Computed values

Q: What does r2SCAN give for CrCuAl2 (P4/mmm)?
A: The density of states at the Fermi energy is 0.27 per eV per atom.

Q: What does GAM give for WRuNi2 (Cmmm)?
A: The mean atomic volume is 12.7 Å³ per atom.